Simulation summary

Task: estimate the DFT-r2SCAN result for orthorhombic PdPt₅CoAl₂ (Fmm2).
Answer: unit-cell volume (36 atoms) 517.4 Å³

Q: What does optB88-vdW give for Ta5Nb (R-3m)?
A: The unit cell volume (hexagonal axes, Z = 3) is 338.2 Å³.

Task: estimate the DFT-r2SCAN result for Ti3MoSi2 (P-3m1).
Answer: cell volume 88.86 Å³, number of formula units Z 1 and volume per atom 14.81 Å³

Task: estimate the DFT-r2SCAN result for tetragonal Y₂Zn₂Al (P4/mbm).
Answer: cell volume V 216.1 Å³ and number of formula units Z 2

Q: What does LAK give for rhombohedral BaCaS₂ (R-3m)?
A: The unit cell volume (hexagonal axes, 12 atoms) is 341.6 Å³.

Task: estimate the DFT-r2SCAN result for monoclinic Pa₃Ru₇P₄ (C2/m).
Answer: cell volume V (28 atoms) 441.6 Å³

Q: What does DFT-HSE06 give for ZrTi2Nb6 (C2/m)?
A: The unit cell volume (18 atoms) is 328.0 Å³.

Task: estimate the DFT-r2SCAN result for monoclinic LaYCu₄ (C2/m).
Answer: unit-cell volume (Z = 4) 459.8 Å³ and volume per atom 19.16 Å³

Task: estimate the DFT (LDA) result for cubic TiTaCr₄ (F-43m).
Answer: conventional cell volume (24 atoms) 309.3 Å³

Q: What does GFN1-xTB (tight binding) give for hexagonal BP (P6₃/mmc)?
A: The cell volume V is 62.90 Å³ and the number of atoms in the cell is 4.

Task: estimate the r2SCAN+rVV10 result for orthorhombic CH₃BrClF (Pnma).
Answer: unit-cell volume 388.8 Å³, number of atoms in the cell 28 and volume per atom 13.89 Å³

Task: estimate the DFT-PBEsol result for trigonal Mn₂Fe₃Al₄ (P-3m1).
Answer: cell volume V 106.6 Å³, number of atoms in the cell 9 and volume per atom 11.85 Å³

Q: What does DFT (LDA) give for PtPd (P-6m2)?
A: The cell volume (Z = 1) is 29.15 Å³ and the volume per atom is 14.57 Å³.

Task: estimate the DFT-r2SCAN result for rhombohedral AgIn₄ (R-3m).
Answer: cell volume (hexagonal axes) 360.9 Å³ and number of atoms in the cell 15

Task: estimate the PBE+U result for trigonal Na₃V₃O₈ (P-3m1).
Answer: volume of the conventional unit cell (Z = 1) 188.3 Å³

Q: What does DFT-r2SCAN give for orthorhombic La₂Pd₃Al₉ (Cmcm)?
A: The unit cell volume (Z = 4) is 1006 Å³.

Q: What does r2SCAN+U give for Ag2PbPuBr8 (P-1)?
A: The volume of the conventional unit cell is 402.4 Å³ and the number of atoms in the cell is 12.

Q: What does HSEsol give for InNiBi (F-43m)?
A: The conventional cell volume (12 atoms) is 249.4 Å³.

Q: What does DFT-r2SCAN give for triclinic NiRh₃Ir (P-1)?
A: The unit cell volume (10 atoms) is 132.9 Å³ and the volume per atom is 13.29 Å³.

Task: estimate the TM result for monoclinic La₃Al₂Tl₂Sn₂ (Cm).
Answer: unit-cell volume 491.2 Å³, number of atoms in the cell 18 and volume per atom 27.29 Å³

Task: estimate the r2SCAN+rVV10 result for TlCuS (Pnma).
Answer: cell volume V (Z = 4) 269.5 Å³

Task: estimate the PET-MAD-S 1.6 (machine-learned potential) result for Ti6CuAl2 (P-62m).
Answer: unit cell volume 147.9 Å³ and number of atoms in the cell 9

Q: What does DFT-PBEsol give for Sr2ZnWO6 (P21/c)?
A: The unit cell volume is 248.9 Å³ and the number of formula units Z is 2.

Task: estimate the DFT-PBEsol result for rhombohedral Cd₂Zn₃Se₅ (R3m).
Answer: cell volume V (hexagonal axes) 737.3 Å³ and number of formula units Z 3

Q: What does PET-MAD-S 1.6 (machine-learned potential) give for ZrAl2Si (Cmcm)?
A: The volume of the unit cell is 269.1 Å³ and the number of atoms in the cell is 16.

Q: What does DFT-r2SCAN give for W2MoSe9 (P-3m1)?
A: The conventional cell volume (12 atoms) is 356.9 Å³.

Q: What does DFT-r2SCAN give for LaGaAl3 (I4mm)?
A: The unit cell volume is 207.0 Å³, the number of formula units Z is 2 and the volume per atom is 20.70 Å³.

Task: estimate the PET-OMAD-S (machine-learned potential) result for trigonal AlBN₂ (P3m1).
Answer: cell volume V 32.87 Å³, number of formula units Z 1 and volume per atom 8.218 Å³

Task: estimate the PET-OMat-S (machine-learned potential) result for cubic CrMn₂Ni (Fm-3m).
Answer: cell volume V 197.0 Å³ and number of atoms in the cell 16

Q: What does DFT-r2SCAN give for KBaPO4 (Pnma)?
A: The cell volume (28 atoms) is 436.8 Å³.

Task: estimate the DFT-r2SCAN result for triclinic NiTi₂NbN₅ (P-1).
Answer: unit cell volume (18 atoms) 193.1 Å³ and volume per atom 10.73 Å³

Q: What does RPBE give for tetragonal KBH₄ (P4₂/nmc)?
A: The conventional cell volume (Z = 2) is 168.1 Å³ and the volume per atom is 14.01 Å³.